Simulation summary

iron antimonate (No. 13) by r2SCAN+U => volume of the conventional unit cell 131.2 Å³, number of atoms in the cell 12
NiPd<sub>4</sub> (No. 87) by r²SCAN => cell volume V (Z = 2) 143.0 Å³, volume per atom 14.30 Å³
RbCd<sub>2</sub>Zn<sub>2</sub>As<sub>3</sub> (No. 115) by GGA-PBEsol => unit-cell volume (8 atoms) 193.7 Å³
Fe5Al3 (Cmmm) by r²SCAN => unit-cell volume (16 atoms) 200.6 Å³
hexagonal InGaO<sub>3</sub> by HSE => unit cell volume 114.8 Å³, number of formula units Z 2, volume per atom 11.48 Å³
ZrSnGe<sub>2</sub> (No. 63) by r²SCAN => conventional cell volume (16 atoms) 322.7 Å³
Sr<sub>2</sub>MgAl<sub>3</sub> (No. 8) by MACE-MPA-0 (machine-learned potential) => volume of the unit cell (12 atoms) 319.5 Å³, volume per atom 26.62 Å³
SrPd<sub>2</sub>Si<sub>2</sub> (No. 139) by rev-vdW-DF2 => unit cell volume 186.5 Å³, number of atoms in the cell 10